Computed values

Q: What does r2SCAN+rVV10 and r2SCAN give for Sr2ZnSbAs in #36?
A: The mean optical dielectric constant is 10.14.